Computed values

r²SCAN run on Gd2NiSb2 (P6_3mc) finished: unit cell volume (10 atoms) = 247.9 Å³
r²SCAN run on Al35MoN36 (P3m1) finished: unit cell volume = 755.3 Å³, number of formula units Z = 1
GGA-PBEsol run on AgCo3IrAl3 (P4mm) finished: unit cell volume = 105.5 Å³, number of atoms in the cell = 8
SevenNet-0 (machine-learned potential) run on HgZn2CdSSe3 (Cm) finished: unit-cell volume (16 atoms) = 414.7 Å³
r²SCAN run on RbSbB2O6 (Cc) finished: volume of the conventional unit cell = 512.8 Å³, number of atoms in the cell = 40
r2SCAN+U run on KFePaO5 (C2/c) finished: unit cell volume (Z = 4) = 534.4 Å³
PET-MAD-S 1.6 (machine-learned potential) run on HfZr2NbO8 (P-4m2) finished: conventional cell volume = 132.0 Å³, number of atoms in the cell = 12
r²SCAN run on W3Al (Fm-3m) finished: unit-cell volume (Z = 4) = 248.5 Å³